{"compound": "PtPdFe₂Te₈", "space_group": "C2/m", "method": "PBEsol+SOC", "remark": "another spin order may be lower", "magnetic moment [μB per formula unit]": 1.60}
{"compound": "RhKGe", "space_group": "Pnma", "method": "r2SCAN meta-GGA", "magnetic moment [μB per formula unit]": 0.00}